Computed values

* CaRu2Ge2 in I4/mmm: r2SCAN mean interband ε2 from 800 to 2500 nm 28